{"compound": "Hf2 Ni4 Si4 Zr1", "space_group": "Immm", "method": "GGA-PBEsol", "density of states within about 0.4 eV of the Fermi level [states/eV per atom]": 0.376, "shear modulus (Hill average) [GPa]": 120.2, "Young's modulus (Hill average) [GPa]": 297.4, "Poisson's ratio (Hill average)": 0.237, "longitudinal speed of sound in a polycrystal [km/s]": 6.325, "transverse speed of sound in a polycrystal [km/s]": 3.713}
{"compound": "copper gallium telluride", "space_group": "R3m", "method": "r²SCAN+rVV10", "nearest neighbours (Cu–Te) [Å]": 2.53, "nearest neighbours (Ga–Te) [Å]": 2.55}
{"compound": "Au2 Ba8 Pt1 Rh1", "space_group": "P2/m", "method": "r²SCAN", "nearest neighbours (Ba–Rh) [Å]": 3.05, "nearest neighbours (Ba–Pt) [Å]": 3.13, "nearest neighbours (Ba–Au) [Å]": 3.26}
{"compound": "Ba8 Bi4 O17", "space_group": "P1", "method": "GW (G0W0@r²SCAN)", "calculated least direct gap [eV]": 2.80, "quasiparticle weight at valence top": 0.75, "quasiparticle weight at conduction bottom": 0.77, "calculated band gap with spin-orbit coupling [eV]": 1.94, "calculated least direct gap with spin-orbit coupling [eV]": 2.76}
{"compound": "YAuSnTe3", "space_group": "Pnma", "method": "r²SCAN+rVV10", "formation energy [eV/atom]": -0.75}
{"compound": "Be2 Cd1 S5 Zn2", "space_group": "R3m", "system": "+2% biaxial strain in the (11-20) plane", "method": "GGA-PBEsol", "energy relative to the unstrained cell [meV/atom]": 6.884, "mean in-plane stress, positive in tension [GPa]": 2.996}
{"compound": "Ag1 Pt2 S4", "space_group": "P2/m", "method": "HSE06 + SOC", "undoped Seebeck coefficient (600 K) [μV/K]": -407, "undoped Seebeck coefficient (900 K) [μV/K]": -343}
{"compound": "As1 La4 Te3", "space_group": "Cmmm", "method": "r²SCAN+rVV10", "states at Fermi level with spin-orbit coupling [per eV per atom]": 0.51}
{"compound": "Tl3RuBr7", "space_group": "P1", "method": "r²SCAN+rVV10", "energy above hull [meV/atom]": 48, "cohesive energy [eV/atom]": 2.87, "density [g/cm³]": 6.42, "formation energy with spin-orbit coupling [eV/atom]": -0.632}
{"compound": "trizinc diantimonide", "space_group": "C2/m", "system": "+1.2% biaxial strain in the (010) plane", "method": "GGA-PBEsol", "calculated band gap [eV]": 0.00}
{"compound": "Bi on an InAlP2 (001) substrate", "method": "r²SCAN with HSE06 band edges", "remark": "this method failed a lab check: a barrier's change between two contacts on one III–V crystal; this method failed a lab check: a barrier's change between two nitrides or other such compounds on Si or Ge", "electron barrier [eV]": 1.16, "hole barrier [eV]": 1.07}
{"compound": "Ga1 Mg1 Y1", "space_group": "P-62m", "system": "electron carriers", "method": "r²SCAN + SOC", "remark": "The undoped crystal's own electrons and holes change the coefficient by 10 μV/K or more up to 10²¹ per cm³ at 300 K, up to 10²¹ at 600 K and up to 10²¹ at 900 K, and the second set's often at heavier doping and lower temperature too. Those values hang on the overlap, and on giving electrons and holes the same relaxation time. r2SCAN can close a real gap. HSE06 gives these bands no gap", "highest power factor over relaxation time (300 K) [×10¹⁰ W/(m K² s)]": 6.2, "highest power factor over relaxation time (600 K) [×10¹⁰ W/(m K² s)]": 18, "highest power factor over relaxation time (900 K) [×10¹⁰ W/(m K² s)]": 26}
{"compound": "Sr0.5Pb0.5Sn0.75Ti0.25O3/SrGeO3 interface, (001) orientation, at the in-plane lattice constant of SrTiO3", "method": "a dielectric-dependent hybrid + SOC", "hole barrier from the first layer into the second [eV]": 0.681, "calculated first layer's gap [eV]": 3.816, "calculated second layer's gap [eV]": 2.206}
{"compound": "In1 La2 O2", "space_group": "I4/mmm", "method": "r²SCAN", "distance to the next valence band of its spin [eV]": 0.28}
{"compound": "KVP2O7", "space_group": "P21/c", "method": "r²SCAN+U", "field gradient Vzz (K) [×10²¹ V/m²]": -1.32, "field gradient's asymmetry (K)": 0.38, "quadrupole coupling size (K) [MHz]": 1.92, "highest NQR line (K) [MHz]": 0.983, "field gradient Vzz (V) [×10²¹ V/m²]": -8.77, "field gradient's asymmetry (V)": 0.12}
{"compound": "Fe1 Mo1 V2", "space_group": "P4/mmm", "method": "r²SCAN", "calculated band gap [eV]": 0.00}
{"compound": "Ba1 Ga12 Ni6", "space_group": "R-3m", "method": "r²SCAN", "colour CIELAB (L*)": 81, "colour CIELAB (a*)": 1, "colour CIELAB (b*)": 3, "colour CIELAB (C*)": 3}
{"compound": "LiNaBi2S4", "space_group": "P2/m", "method": "GGA-PBEsol", "mean distance from the S site to its 6 nearest neighbours [Å]": 2.811}
{"compound": "Ir1 La1 O5 Y1", "space_group": "P4/m", "method": "r²SCAN", "formation energy [eV/atom]": -2.68}
{"compound": "C1 Ga1 Mo1 Ta1", "space_group": "P-3m1", "method": "r²SCAN", "plasma frequency [eV]": 4.51, "rms Fermi velocity [×10⁵ m/s]": 4.95, "resistivity times mean free path [×10⁻¹⁶ Ω m²]": 12.8, "lowest plasma frequency [eV]": 1.77, "highest plasma frequency [eV]": 5.37, "resistivity times mean free path along best axis [×10⁻¹⁶ Ω m²]": 9.14}
{"compound": "H2 O10 U3", "space_group": "P-1", "method": "r²SCAN", "formation energy [eV/atom]": -2.80}
{"compound": "Fe1 S1 Se1", "space_group": "P2_1/c", "system": "at 600 K", "method": "r²SCAN", "lattice thermal conductivity (a) [W/(m K)]": 11, "lattice thermal conductivity (b) [W/(m K)]": 12, "lattice thermal conductivity (c) [W/(m K)]": 12}
{"compound": "Ba4 Ca1 O15 Zr5", "space_group": "P4/m", "method": "r²SCAN", "electrons per atom (filled shells, Ba 5p)": 5.9, "band centre from the valence band top (filled shells, Ba 5p) [eV]": -10.69, "electrons per atom (filled shells, Zr 4d)": 1.8, "band centre from the valence band top (filled shells, Zr 4d) [eV]": -2.80, "electrons per atom (filled shells, O 2p)": 5.1, "band centre from the valence band top (filled shells, O 2p) [eV]": -1.71}
{"compound": "C24H16HgMn2N4S6Sb2", "space_group": "P-1", "method": "r²SCAN+rVV10", "electron density of states mass [m_e]": 6.4, "effective density of conduction states at 300 K [per cm³]": 4e+20, "distance to the next conduction band of its spin [eV]": 0.00, "hole mass [m_e]": 40, "hole density of states mass [m_e]": 10, "effective density of valence states at 300 K [per cm³]": 8.5e+20}